First-principles data

Formula; Space group; Theory; Result
hexagonal Ca₂Al₂Ge₂Te; P6₃mc; r2SCAN; "unit-cell volume (Z = 2) 343.6 Å³; volume per atom 24.54 Å³"
orthorhombic LaCu; Cmcm; r2SCAN; "unit-cell volume 199.8 Å³; number of atoms in the cell 8"
monoclinic Rb₈MnW₃O₁₆; Pm; r2SCAN+U; "unit-cell volume (28 atoms) 563.4 Å³; volume per atom 20.12 Å³"
monoclinic InAl₃O₆; Cm; PBEsol; "unit-cell volume 211.8 Å³; number of formula units Z 2"